Crystal	Space group	observed	Theory	Remark	Result
W3Mn on amorphous Al2O3	-	-	r²SCAN with HSE06 band edges	a learned potential made the glass; doubtful	hole Schottky barrier 4.327 eV
C40 vanadium disilicide	-	formation enthalpy -125.52 kJ/mol, or -0.43364 eV/atom (298 K)	PBEsol	-	ΔHf -0.6 eV atom⁻¹
Ga3MnZr4	Pmm2	-	r2SCAN	-	electronic density of states at the Fermi level N(EF) 0.60 per eV per atom
Sc2PdAl	P4/mmm	-	r2SCAN	-	Im ε_inter at ħω = 0.5 eV 70; Im ε_inter at ħω = 0.75 eV 31; Im ε_inter at ħω = 1 eV 22; Im ε_inter at ħω = 1.25 eV 21; Im ε_inter at ħω = 1.5 eV 19; Im ε_inter at ħω = 2 eV 14